Calculated properties

formula & space group & theory & result \\
\hline
simple cubic Bi & Pm-3m & GGA-PBEsol & conventional cell volume 33.52 Å³; number of atoms in the cell 1 \\
Ga$_7$N$_2$P$_2$As$_3$ & Cm & r2SCAN meta-GGA & conventional cell volume 510.8 Å³; number of formula units Z 2; volume per atom 18.24 Å³ \\
Hf$_2$Sn & I4/mmm & r2SCAN+SOC & conventional cell volume 129.7 Å³; number of atoms in the cell 6 \\
ZnTe & P63mc & AM05 & conventional cell volume (Z = 4) 225.8 Å³ \\